Calculated properties

ScPt5 (space group C2/m) by r²SCAN => ratio of absorption cross-section to particle volume for a small sphere suspended in water at wavelengths of 400 to 700 nm 12 μm²/μm³, ratio of absorption cross-section to particle volume for a small sphere suspended in water at wavelengths of 700 to 1350 nm 4.0 μm²/μm³
Ca$_{2}$SnSbN (space group #123) by r²SCAN => ratio of absorption cross-section to particle volume for a small sphere suspended in water at wavelengths of 400 to 700 nm 21 μm²/μm³, ratio of absorption cross-section to particle volume for a small sphere suspended in water at wavelengths of 700 to 1350 nm 6.6 μm²/μm³
CaIr6Si4 (space group P-6m2) by r²SCAN => ratio of absorption cross-section to particle volume for a small sphere suspended in water at wavelengths of 400 to 700 nm 13 μm²/μm³, ratio of absorption cross-section to particle volume for a small sphere suspended in water at wavelengths of 700 to 1350 nm 4.7 μm²/μm³
AgAu5Si (space group P4/mmm) by r²SCAN => ratio of absorption cross-section to particle volume for a small sphere suspended in water at wavelengths of 400 to 700 nm 27 μm²/μm³, ratio of absorption cross-section to particle volume for a small sphere suspended in water at wavelengths of 700 to 1350 nm 2.4 μm²/μm³
SrRuIrSn$_{2}$ (space group #129) by r²SCAN => ratio of absorption cross-section to particle volume for a small sphere suspended in water at wavelengths of 400 to 700 nm 24 μm²/μm³, ratio of absorption cross-section to particle volume for a small sphere suspended in water at wavelengths of 700 to 1350 nm 5.5 μm²/μm³
VNiZn2 (space group P4mm) by r²SCAN => ratio of absorption cross-section to particle volume for a small sphere suspended in water at wavelengths of 400 to 700 nm 11 μm²/μm³, ratio of absorption cross-section to particle volume for a small sphere suspended in water at wavelengths of 700 to 1350 nm 4.4 μm²/μm³
Sc$_{6}$P$_{2}$SeS$_{3}$ (space group #12) by r²SCAN => ratio of absorption cross-section to particle volume for a small sphere suspended in water at wavelengths of 400 to 700 nm 18 μm²/μm³, ratio of absorption cross-section to particle volume for a small sphere suspended in water at wavelengths of 700 to 1350 nm 21 μm²/μm³
Zr$_{2}$Ni$_{2}$Sn (space group #127) by r²SCAN => ratio of absorption cross-section to particle volume for a small sphere suspended in water at wavelengths of 400 to 700 nm 12 μm²/μm³, ratio of absorption cross-section to particle volume for a small sphere suspended in water at wavelengths of 700 to 1350 nm 4.2 μm²/μm³
Sr$_{4}$CaAu$_{5}$ (space group #123) by r²SCAN => ratio of absorption cross-section to particle volume for a small sphere suspended in water at wavelengths of 400 to 700 nm 36 μm²/μm³, ratio of absorption cross-section to particle volume for a small sphere suspended in water at wavelengths of 700 to 1350 nm 8.9 μm²/μm³
Ga2Sn (space group I4/mmm) by r²SCAN => ratio of absorption cross-section to particle volume for a small sphere suspended in water at wavelengths of 400 to 700 nm 2.7 μm²/μm³, ratio of absorption cross-section to particle volume for a small sphere suspended in water at wavelengths of 700 to 1350 nm 0.85 μm²/μm³
Cu$_{3}$Ga$_{7}$ (space group #229) by r²SCAN => ratio of absorption cross-section to particle volume for a small sphere suspended in water at wavelengths of 400 to 700 nm 7.1 μm²/μm³, ratio of absorption cross-section to particle volume for a small sphere suspended in water at wavelengths of 700 to 1350 nm 1.7 μm²/μm³
Sr2MgZnBi4 (space group I-4m2) by r2SCAN+rVV10 => ratio of absorption cross-section to particle volume for a small sphere suspended in water at wavelengths of 400 to 700 nm 9.1 μm²/μm³, ratio of absorption cross-section to particle volume for a small sphere suspended in water at wavelengths of 700 to 1350 nm 12 μm²/μm³
YSn$_{2}$ (space group #65) by r²SCAN => ratio of absorption cross-section to particle volume for a small sphere suspended in water at wavelengths of 400 to 700 nm 15 μm²/μm³, ratio of absorption cross-section to particle volume for a small sphere suspended in water at wavelengths of 700 to 1350 nm 5.1 μm²/μm³
Pd$_{2}$SnSi (space group #11) by r²SCAN => ratio of absorption cross-section to particle volume for a small sphere suspended in water at wavelengths of 400 to 700 nm 15 μm²/μm³, ratio of absorption cross-section to particle volume for a small sphere suspended in water at wavelengths of 700 to 1350 nm 5.7 μm²/μm³